F2Rb [I4/mmm], uniaxial [100] strain of +1% by SevenNet-l3i5 (machine-learned potential) -> mean atomic volume 20 Å³/atom
AlBN2 [Pmc21], pressure: 4 GPa by PET-OMat-S (machine-learned potential) -> mean atomic volume 8 Å³/atom
TiTa3C2P2 [P3m1] by WC -> mean atomic volume 13 Å³/atom
AuCu2Zn [I-4m2] by DFT (PBEsol) -> mean atomic volume 13 Å³/atom